Simulation summary

At the PET-MAD-S 1.6 (machine-learned potential) level, Ag$_2$CuSn (I-4m2) (remark: doubtful: it relaxed to a cell whose proportions differ from the given one's by over 8%) shows a lowest optical phonon at the zone centre (negative if imaginary) of 91.42 cm⁻¹. At the MACE-MPA-0 (machine-learned potential) level, anti-Ruddlesden–Popper Ca$_4$As$_2$O (+2% axial strain in the [001] direction) shows a lowest optical phonon at the zone centre (negative if imaginary) of 39.12 cm⁻¹.